DFT results

| Crystal | Method | Remark | Phonon contribution to the entropy at 300 K [k_B per atom] | Zero point energy E_ZP [meV/atom] |
|---|---|---|---|---|
| glassy 44.6SiO2-41.1HfO2-14.3Al2O3 (mol%) | r2SCAN+rVV10 | a learned potential made the glass | 1.98 | 87.4 |
| glassy Si40N35H25 (density 2.564 g/cm³) | r2SCAN+rVV10 | a learned potential made the glass | 1.182 | 135 |
| glassy 75.8SiO2-18.6La2O3-5.6B2O3 (mol%) | r2SCAN+rVV10 | a learned potential made the glass | 2.09 | 91.7 |
| glassy 67.5SiO2-25.2Al2O3-7.3P2O5 (mol%) | r2SCAN+rVV10 | a learned potential made the glass | 1.68 | 101 |
| glassy 72.9SiO2-10.5B2O3-16.6GeO2 (mol%) | r2SCAN+rVV10 | a learned potential made the glass; the cells have voids | 1.80 | 105 |
| glassy 69.7HfO2-12.4Al2O3-9SiO2-9ZrO2 (mol%) | r2SCAN+rVV10 | a learned potential made the glass | 2.20 | 75.1 |
| glassy 87SiO2-13La2O3 (mol%) | r2SCAN+rVV10 | a learned potential made the glass | 2.00 | 93.6 |
| amorphous Si75Al25 oxynitride with 51% N | r2SCAN+rVV10 | a learned potential made the glass | 1.40 | 105 |
| glassy 50PbO-50TeO2 (mol%) | r2SCAN+rVV10 | a learned potential made the glass | 3.63 | 51.6 |
| amorphous Si7Ge5Te61Se27 | r2SCAN+rVV10 | a learned potential made the glass | 5.63 | 22.7 |
| glassy Sb21Si18S61 | r2SCAN+rVV10 | a learned potential made the glass | 3.78 | 44.6 |
| glassy 61.3In2O3·38.7ZnO | r2SCAN+rVV10 | a learned potential made the glass | 2.74 | 58.9 |
| glassy 40.8La2O3-59.2SiO2 (mol%) | r2SCAN+rVV10 | a learned potential made the glass | 2.53 | 74.2 |
| melt-quenched amorphous Co70B23C7 | DFT (r2SCAN) | a learned potential made the glass | 2.73 | 55.9 |
| glassy 48.4HfO2-41.8ZrO2-9.9Y2O3 (mol%) | r2SCAN+rVV10 | a learned potential made the glass | 2.39 | 66.3 |
| glassy 59SnO2-21MgO-20SiO2 (mol%) | r2SCAN+rVV10 | a learned potential made the glass | 2.15 | 76.7 |